Simulation summary

[DFT-r2SCAN] Eu2Tc2O7 in Fd-3m: plasma frequency = 0.60 eV, rms Fermi velocity = 0.43 ×10⁵ m/s, resistivity times mean free path = 77.5 ×10⁻¹⁶ Ω m², spin polarisation of current = 100 %
[DFT-r2SCAN] ZnCa2Ba in Cmcm, orthorhombic: field gradient Vzz (Ba) = -7.47 ×10²¹ V/m², field gradient's asymmetry (Ba) = 0.02, quadrupole coupling size (Ba) = 42.6 MHz, highest NQR line (Ba) = 21.3 MHz, field gradient Vzz (Ca) = -0.83 ×10²¹ V/m², field gradient's asymmetry (Ca) = 0.97